First-principles data

- CuBOSe (space group Cc): DFT (PBEsol) (remark: without LO-TO splitting) highest zone-center phonon frequency 1146 cm⁻¹
- ordered Ga$_{0.75}$Al$_{0.25}$Sb$_{0.25}$P$_{0.75}$ (space group Pm): GFN1-xTB (tight binding) (remark: without LO-TO splitting) highest zone-center phonon frequency 361 cm⁻¹
- PdAu2AgIn (space group P3m1), on the lattice of CoAu2AgIn: DFT (r2SCAN) (remark: without LO-TO splitting) highest zone-center phonon frequency 186 cm⁻¹
- GeGa$_{2}$O$_{4}$ (space group Ama2): GFN1-xTB (tight binding) (remark: without LO-TO splitting) highest zone-center phonon frequency 767 cm⁻¹
- Li2AgAsS4 (space group I-42m), +4.5% biaxial strain in the (100) plane: DFT (PBEsol) (remark: without LO-TO splitting) highest zone-center phonon frequency 382 cm⁻¹
- Al$_{5}$ZrTi$_{2}$ (space group I4/mmm): DFT (r2SCAN) (remark: without LO-TO splitting) highest zone-center phonon frequency 339 cm⁻¹
- CaLi$_{2}$O$_{2}$ (space group P-3m1): DFT (PBEsol) (remark: without LO-TO splitting) highest zone-center phonon frequency 551 cm⁻¹
- MoTi$_{3}$Si$_{2}$ (space group P-3m1): PET-OMat-S (machine-learned potential) (remark: without LO-TO splitting) highest zone-center phonon frequency 375 cm⁻¹